DFT results

r2SCAN with HSE06 band edges gives Cs vacancy in Cs4Mg3H10 [Cmce] (site 8f at 0 0.05 0.36, in equilibrium with the phases into which the crystal would decompose) a formation energy with Fermi level in mid gap of 2.12 eV.

r2SCAN with HSE06 band edges predicts that v_N in Mg2Li2P3O9N [P213] (atomic chemical potentials pinned by the products of host decomposition) has a formation energy with Fermi level in mid gap of 3.34 eV.

r2SCAN+rVV10 with HSE06 band edges gives O_As in InZnAsTe [R3m] (defect formation energy minimized over growth conditions) a formation energy with Fermi level in mid gap of 1.61 eV.

r2SCAN+rVV10 with HSE06 band edges gives F_S in CdCu2GeTe3S [Cm] (defect formation energy minimized over growth conditions) a formation energy with Fermi level in mid gap of 1.62 eV.

r2SCAN with HSE06 band edges predicts that H_i in Ga7InAs8 [F-43m] (defect formation energy minimized over growth conditions) has a formation energy with Fermi level in mid gap of 1.95 eV.

r2SCAN with HSE06 band edges predicts that O_i in orthorhombic ZrPbO3 (defect formation energy minimized over growth conditions) (remark: From another starting structure this defect rearranged the whole cell, so a lower form exists, its energies are upper limits, and its levels may be wrong) has a formation energy with Fermi level in mid gap of 0.70 eV.

r2SCAN with HSE06 band edges predicts that C on As's site in BeSiAsP [Cc] (in the growth that favours it most) has a formation energy with Fermi level in mid gap of 1.71 eV.

r2SCAN with HSE06 band edges predicts that La_Sr in ZnSr2S3 [Pnma] (4c position, (x, y, z) = (0.08, 0.25, 0.21), growth chemical potentials minimizing the defect's E_form) (remark: further charges may be stable) has a formation energy with Fermi level in mid gap of -0.48 eV.

r2SCAN+rVV10 with HSE06 band edges gives H_Se in 2H-WSe2 [P63/mmc] (defect formation energy minimized over growth conditions) a formation energy with Fermi level in mid gap of 2.56 eV.

r2SCAN with HSE06 band edges predicts that Ni on Sb's site in BiSb3O9 [P21/m] (site 4f at 0.47 0.01 0.7, in equilibrium with the phases into which the crystal would decompose) has a formation energy with Fermi level in mid gap of 3.75 eV.

r2SCAN with HSE06 band edges gives N_S in Ho3TbS6 [P21/m] (2e (0.4, 0.25, 0.56), under optimal growth conditions for forming this defect) (remark: further charges may be stable) a formation energy with Fermi level in mid gap of 1.33 eV.

r2SCAN+rVV10 with HSE06 band edges predicts that O_Se in CdSe [P63mc] (2b site at fractional coordinates 1/3, 2/3, 0.44, optimal growth conditions for forming this defect) has a formation energy with Fermi level in mid gap of 0.68 eV.